DFT results

* Yb4Bi3 (I-43d, cubic), v_{Yb}[0] defect, Yb-rich environment, 28 atoms per supercell: MACE-MPA-0 (machine-learned potential) defect formation energy 2.9 eV
* Ag2Cu(SeO3)2 (C2/m, monoclinic): r²SCAN+U+rVV10 zz component of the Ag electric-field-gradient tensor in its principal axis system -11.1 ×10²¹ V/m², EFG asymmetry parameter η at the Ag site 0.29, zz component of the Cu electric-field-gradient tensor in its principal axis system -7.26 ×10²¹ V/m², EFG asymmetry parameter η at the Cu site 0.03, magnitude of the Cu quadrupole coupling constant 38.6 MHz, highest ν_NQR(Cu) 19.3 MHz
* K2CuMnSe4 (Fddd, orthorhombic): HSE06 calculated minimum direct band gap 0.31 eV
* Ca3CuAl3Ge2 (P-62m, hexagonal): r2SCAN bulk modulus K 65 GPa
* F-43m GaSb(110) on P-4m2 InGaAs2(112) [zincblende (110)], fit 2: HSE06 (remark: not checked against measurements) ΔEv (GaSb relative to InGaAs2) 0.60 eV, ΔEc (GaSb relative to InGaAs2) 0.66 eV
* Zr2Ta2Ru (I4/mmm, tetragonal): r2SCAN bulk resistivity times mean free path along the axis where the product is largest 26.6 ×10⁻¹⁶ Ω m²
* Co2NiGa3 (P-3m1, trigonal): r2SCAN calculated band-gap energy 0.0 eV
* double perovskite Ba2YSbO6 (Fm-3m), Zr on Y's site, in the growth that favours it most: r²SCAN with HSE06 band edges formation energy E_f of the defect with charge +1 for a Fermi level at the top of the valence band -3.04 eV, formation energy E_f of the defect with charge -1 for a Fermi level at the top of the valence band 6.10 eV
* Fm-3m Ag(100) on R-3 Ba2BiSbO6(11-20): r²SCAN+rVV10 (remark: this method failed a lab check: work of separation) work of separation W_sep 0.84 J/m²
* Rb2SeF4Br2 (I4/mmm): vdW-DF3-opt2 C33 32.84 GPa, C44 1.30 GPa, Poisson's ratio (Voigt–Reuss–Hill average) 0.404, aggregate compressional wave velocity VP 2.542 km/s, polycrystalline shear wave velocity 1.021 km/s, ΘD (elastic) 117.1 K
* Ca2Cu(Te2O4F2)(TeO3)2 (P-1, triclinic): r2SCAN E above hull 42 meV/atom, cohesion energy 4.28 eV per atom, crystallographic density Dx 4.53 g/cm^3, ΔEf with SOC -1.774 eV per atom
* NaCaB5O9 (P2_1/c, monoclinic): r2SCAN rigidity modulus 31.9 GPa, modulus of elasticity in tension 81.1 GPa, Poisson's ratio 0.27, crystallographic density Dx 2.64 g/cm^3, bulk modulus 54.9 GPa, universal anisotropy index A^U 1.6; vs expt.: density = 2.601 g/cm³ (calculated from X-ray cell)
* MnCo2B4 (Immm, orthorhombic), magnetic moments in a 90° spiral: HSE06 magnetization M 0.0 μ_B/atom
* Ga4AsPSb2 (I-4, tetragonal), uniaxial strain ε = +0.5% along [100]: HSE06 wavenumber of the lowest-lying optical phonon at the Brillouin zone centre (negative if imaginary) 72.03 1/cm
* stannite-type copper cobalt tin selenide, temperature: 300 K: r2SCAN lattice thermal conductivity κL of an individual 100 nm crystallite along the a axis 3.6 W/m·K, intragranular κ_lat along the b axis (grain size 100 nm) 3.6 W/m·K, c-axis lattice thermal conductivity of a single 100 nm grain 2.7 W/m·K
* LiMoO2 (R-3m, rhombohedral): r²SCAN+U (remark: without LO-TO splitting) ω_max(Γ) 544 1/cm